Computed values

Calculations on Na3Sr3GaP4 (sodium strontium gallium phosphide) (P6_3mc) with r2SCAN+rVV10 yield an electron density-of-states effective mass of 0.29 mₑ, an effective density of states in the conduction band at 300 K of 4e+18 per cm³, a ΔE to next CB of 0.82 eV, an effective mass (holes) of 0.68 mₑ, a hole density-of-states effective mass of 0.78 mₑ and a Nv at 300 K of 1.7e+19 per cm³.
With DFT (r2SCAN), we obtain for Cs2SrP2O7 (C2/c) an electron density-of-states effective mass of 0.47 mₑ, an effective density of states in the conduction band at 300 K of 8e+18 per cm³, a ΔE to next CB of 0.89 eV, an effective mass (holes) of 10 mₑ, a hole density-of-states effective mass of 7.9 mₑ and a Nv at 300 K of 5.6e+20 per cm³.
With r2SCAN+rVV10, we obtain for CsIn2Br3 (cesium indium bromide) (Pmc2_1) an electron density-of-states effective mass of 0.59 mₑ, an effective density of states in the conduction band at 300 K of 1.1e+19 per cm³, a ΔE to next CB of 0.70 eV, an effective mass (holes) of 0.68 mₑ, a hole density-of-states effective mass of 0.74 mₑ and a Nv at 300 K of 1.6e+19 per cm³.
With r2SCAN+rVV10, we obtain for SrGeS3 (C2/m) an electron density-of-states effective mass of 3.4 mₑ, an effective density of states in the conduction band at 300 K of 1.6e+20 per cm³, a ΔE to next CB of 0.14 eV, an effective mass (holes) of 1.1 mₑ, a hole density-of-states effective mass of 1.0 mₑ and a Nv at 300 K of 2.6e+19 per cm³.
Calculations on AgHfGe2O7 (C2) with DFT (r2SCAN) yield an electron density-of-states effective mass of 7.0 mₑ, an effective density of states in the conduction band at 300 K of 4.7e+20 per cm³, an E(next same-spin CB) − E(lowest CB) of 3.51 eV, an effective mass (holes) of 4.8 mₑ, a hole density-of-states effective mass of 4.8 mₑ and a Nv at 300 K of 2.6e+20 per cm³.
Calculations on PbSO3 (P21/m) with DFT (r2SCAN) yield an electron density-of-states effective mass of 0.97 mₑ, an effective density of states in the conduction band at 300 K of 2.4e+19 per cm³, a ΔE to next CB of 0.05 eV, an effective mass (holes) of 1.9 mₑ, a hole density-of-states effective mass of 2.5 mₑ and a Nv at 300 K of 1e+20 per cm³.
With r2SCAN+rVV10, we obtain for ZrSnSe3 (C2/m) an electron density-of-states effective mass of 1.4 mₑ, an effective density of states in the conduction band at 300 K of 4.3e+19 per cm³, a ΔE to next CB of 0.30 eV, an effective mass (holes) of 0.78 mₑ, a hole density-of-states effective mass of 2.6 mₑ and a Nv at 300 K of 1e+20 per cm³.
With DFT (r2SCAN), we obtain for RaTa2O6 (radium tantalum oxide) (Pbam) an electron density-of-states effective mass of 1.5 mₑ, an effective density of states in the conduction band at 300 K of 4.8e+19 per cm³, a ΔE to next CB of 0.18 eV, an effective mass (holes) of 2.3 mₑ, a hole density-of-states effective mass of 3.0 mₑ and a Nv at 300 K of 1.3e+20 per cm³.
With DFT (r2SCAN), we obtain for Cs2AgMgF6 (cesium silver magnesium fluoride) (P4/mmm) an electron density-of-states effective mass of 4.8 mₑ, an effective density of states in the conduction band at 300 K of 2.6e+20 per cm³, an effective mass (holes) of 2.7 mₑ, a hole density-of-states effective mass of 3.7 mₑ, a Nv at 300 K of 1.8e+20 per cm³ and an energy separation to the next valence band of the same spin of 0.64 eV.
Calculations on Cu4PbP10 (R3m) with DFT (r2SCAN) yield an electron density-of-states effective mass of 0.24 mₑ, an effective density of states in the conduction band at 300 K of 2.9e+18 per cm³, a ΔE to next CB of 0.93 eV, an effective mass (holes) of 0.60 mₑ, a hole density-of-states effective mass of 0.56 mₑ and a Nv at 300 K of 1e+19 per cm³.
With r2SCAN+rVV10, we obtain for YAg2Cl5 (yttrium silver chloride) (C2/c) an electron density-of-states effective mass of 0.44 mₑ, an effective density of states in the conduction band at 300 K of 7.2e+18 per cm³, a ΔE to next CB of 0.45 eV, an effective mass (holes) of 3.4 mₑ, a hole density-of-states effective mass of 3.2 mₑ and a Nv at 300 K of 1.5e+20 per cm³.
Calculations on MgMn3TiO8 (magnesium manganese titanium oxide) (Cm) with r2SCAN+U yield an electron density-of-states effective mass of 3.5 mₑ, an effective density of states in the conduction band at 300 K of 1.7e+20 per cm³, an E(next same-spin CB) − E(lowest CB) of 0.15 eV, an effective mass (holes) of 7.0 mₑ, a hole density-of-states effective mass of 11 mₑ and a Nv at 300 K of 9.1e+20 per cm³.